First-principles data

HSEsol run on zirconium niobium tungsten germanide (ZrNbW₂Ge₂) (space group P4mm) finished: conventional cell volume = 99.51 Å³, number of formula units Z = 1
SevenNet-0 (machine-learned potential) run on ordered GeS₀.₅Se₀.₅ (space group R3̄m) finished: conventional cell volume (hexagonal axes) = 260.5 Å³, number of atoms in the cell = 12
DFT (PBE) run on scandium vanadium oxide (ScVO₄) (space group P6₄22) finished: volume of the unit cell = 379.4 Å³, number of atoms in the cell = 18, volume per atom = 21.08 Å³
PET-OMAD-S (machine-learned potential) run on silver aluminum sulfide (AgAlS₂) (space group Fdd2) finished: volume of the unit cell (Z = 8) = 662.0 Å³, volume per atom = 20.69 Å³
PET-OMat-S (machine-learned potential) run on strontium copper germanide (Sr₂CuGe₂) (space group C2/m) finished: volume of the conventional unit cell = 517.1 Å³, number of formula units Z = 4
MACE-MPA-0 (machine-learned potential) run on barium magnesium oxide (BaMg₂O₃) (space group Immm) finished: unit-cell volume (Z = 2) = 163.8 Å³
rSCAN run on Mg₄Ag₃Au intermetallic (space group Im3̄m) finished: volume of the conventional unit cell (16 atoms) = 284.4 Å³
PET-OMAD-S (machine-learned potential) run on lanthanum platinum silicide (LaPtSi₃) (space group I4mm) finished: cell volume V = 178.3 Å³, number of formula units Z = 2
r2SCAN-L run on α-Li₂O finished: volume of the unit cell (12 atoms) = 94.79 Å³
DFT (PBE) run on ZrGeSi4N8 (space group Pm) finished: unit cell volume = 168.3 Å³, number of formula units Z = 1
r2SCAN+rVV10 run on thallium bismuth telluride (TlBiTe₂) (space group R3̄m) finished: volume of the unit cell (hexagonal axes, Z = 3) = 416.3 Å³
r2SCAN meta-GGA run on CoNi14As (space group Amm2) finished: volume of the unit cell (Z = 2) = 343.4 Å³